Calculated properties

Zr-Pt-Zn compound ZrPt2Zn (P4/mmm) by BEEF-vdW => lowest optical phonon at the zone centre (negative if imaginary) 45.32 cm⁻¹
rubidium gallium tetrachloride (Pnma), n-type carriers by r2SCAN with spin–orbit coupling => Seebeck coefficient at 600 K (doping 1e+18 per cm³) -533 μV/K, Seebeck coefficient at 600 K (doping 1e+19 per cm³) -337 μV/K, Seebeck coefficient at 600 K (doping 1e+20 per cm³) -164 μV/K, Seebeck coefficient at 600 K (doping 1e+21 per cm³) -61 μV/K
LaZn2Al2 (I4/mmm) by r2SCAN => mean Bader charge (La) 1.40 e, mean Bader charge (Zn) -0.99 e, mean Bader charge (Al) 0.29 e
Ba2NdSbO6 (R-3), Va_{O} center by r2SCAN with HSE06 band edges (remark: further charges may be stable; 4f levels left out) => transition level above valence band (+2/0) 2.88 eV, transition level below conduction band (+2/0) 2.85 eV
sodium barium niobium oxide Na2BaNb4O8 (P6_3/mmc) by r2SCAN+rVV10 with independent particles and HSE06's gap, where absorption reaches 1 per μm (remark: by direct transitions alone, 0.52 eV above the indirect gap) => photon energy at which absorption reaches 1 per μm 2.11 eV
film of TbTe(100) on AgCl(100) by r2SCAN+rVV10 => shortest distance across 2.63 Å, interface dipole -1.30 eV
lanthanum nickel gold germanide LaNiAuGe2 (I-4m2) by r2SCAN => absorption of a small sphere in water (400 to 700 nm) 17 μm²/μm³, absorption of a small sphere in water (700 to 1350 nm) 8.1 μm²/μm³
FeTaSe4 (Pmn21) by r2SCAN+rVV10 => layer thickness between outermost nuclei 3.44 Å, layer spacing in the crystal 6.21 Å, shortest contact between layers 3.59 Å